First-principles data

HSE06 run on W2B3 (Imm2, No. 44) finished: cell volume (10 atoms) = 96.14 Å³, volume per atom = 9.614 Å³
PBE run on CuAl3 (P4/mmm, No. 123) finished: unit cell volume = 60.40 Å³, number of formula units Z = 1, volume per atom = 15.10 Å³
r2SCAN run on HoMgIn (P-62m, No. 189) finished: cell volume = 224.2 Å³, number of atoms in the cell = 9
r2SCAN run on MgSn2Sb2 (R-3m, No. 166) finished: unit-cell volume (hexagonal axes) = 426.8 Å³, number of formula units Z = 3
PET-OMat-S (machine-learned potential) run on Hf6NiBi2 (P-62m, No. 189) finished: unit cell volume = 195.4 Å³, number of atoms in the cell = 9, volume per atom = 21.71 Å³
r2SCAN50+SOC run on cristobalite-type GeO2 (P41212, No. 92) finished: unit cell volume (Z = 4) = 180.6 Å³, volume per atom = 15.05 Å³
PBEsol run on TiW2NbCo8 (P3m1) finished: volume of the conventional unit cell (Z = 1) = 141.4 Å³, volume per atom = 11.78 Å³
HSE06 run on BeCd4Te5 (I-4, No. 82) finished: cell volume (Z = 2) = 644.0 Å³